DFT results

Q: What does r²SCAN+rVV10, from the optical spectrum give for Bi2 Na3 Sn1 (Cmcm)?
A: The plasma frequency of the conduction electrons is 7.12 eV.

Task: estimate the r²SCAN with HSE06 band edges result for a Lu self-interstitial (Lu_i) in Lu2 O3 (Ia-3) (remark: further charges may be stable).
Answer: zero-phonon line energy E_ZPL for capture of a hole by the defect with charge +2 3.80 eV, lattice relaxation energy for hole capture by the +2 charge state 0.97 eV, avg. phonon energy (h⁺ capture at q = +2) 48 meV, lower-bound estimate of the Huang–Rhys parameter S for hole trapping in charge state +2 20.2, classical hole capture barrier (q = +2) 2.07 eV and peak emission energy E_em for hole capture at charge +2 (if radiative) 2.83 eV

Task: estimate the r2SCAN result for Co2MnSe4 (C2/m) (at 300 K).
Answer: 50% thermal conductivity accumulation frequency at 100 nm grain size 77 cm⁻¹ and 90% thermal conductivity accumulation frequency at 100 nm grain size 150 cm⁻¹

Q: What does r2SCAN give for Ge2 K3 Nb3 O13 (P-62m)?
A: The density ρ is 4.30 g cm⁻³.
Experiment gives Ge2 K3 Nb3 O13 (P-62m) a density of 4.19 g/cm³ (hexagonal, powder).

Q: What does r²SCAN+SOC give for C10H19N2O4P (P21)?
A: The spin-splitting energy ΔE (VB) is 1 meV and the conduction-band spin splitting is 0.00 meV.

Q: What does r²SCAN+rVV10 give for the (11-1) surface of AsTeSe4 (C2/m) (ending in half a plane of Se over Se and AsTe)?
A: The electron work function is 5.19 eV.

Q: What does r2SCAN give for Ag1 C1 Mo6 (I4mm)?
A: The atomic volume is 14.9 A^3/atom.

Q: What does PBEsol give for Ru replacing Ta (Ru_Ta) (site 2 of 2) in anosovite-type Ta3N5 (1 of 18 replaced) (remark: doubtful: the moment doesn't fit the electron count, so bands are partly filled on this k-mesh)?
A: The total magnetization of the cell is 1.222 μB and the maximum atom-resolved spin moment is 0.541 μB.

Task: estimate the the study of a defect (r²SCAN, against HSE06's band edges) result for Ca replacing La (Ca_La) in Ba3 La4 O9 (R3).
Answer: defect formation energy at mid-gap under the most favorable growth conditions -0.41 eV

Q: What does r2SCAN give for the (021) facet of Au1 Cu1 S1 (Cmme)?
A: The surface ionisation energy is 5.62 eV.

Task: estimate the r²SCAN+SOC result for Cs2 P1 Sb1 Sr2 (P4mm).
Answer: spin-splitting energy ΔE (VB) 0.00 meV and conduction-band spin splitting 0.00 meV

Q: What does mBEEF give for Ag4 Pd1 Sr1 (F-43m) (remark: doubtful: the average over energy may be far from the value at the Fermi level itself, and can even change the other way)?
A: The density of states within about 0.4 eV of the Fermi energy is 0.287 states/eV per atom.

Q: What does r²SCAN+rVV10 give for K3AgAu2Cl9 (P-3m1)?
A: The chlorine 3p occupation number per atom is 5.5 and the occupied Cl 3p band center relative to the Fermi level is -3.07 eV.

Q: What does r2SCAN give for Al5 Mn2 Nb1 (I4/mmm)?
A: The mean Bader charge on niobium atoms is -0.50 e, the mean Bader charge on manganese atoms is -0.86 e and the mean Bader charge on aluminum atoms is 0.45 e.

Task: estimate the r2SCAN result for the Mössbauer hyperfine parameters of 237Np in Br6 Ge1 K1 Np1 (P-31c).
Answer: δ(Np) relative to NpAl2 29 mm/s

Task: estimate the r²SCAN with HSE06 band edges result for F replacing S (F_S) in Cd1 Cl1 S2 Sb1 (Pnma) (Wyckoff 4c, x = 0.05, y = 0.25, z = 0.61, in the chemical potential limit that most favors the defect) (remark: further charges may be stable).
Answer: formation energy with the Fermi level at midgap 0.36 eV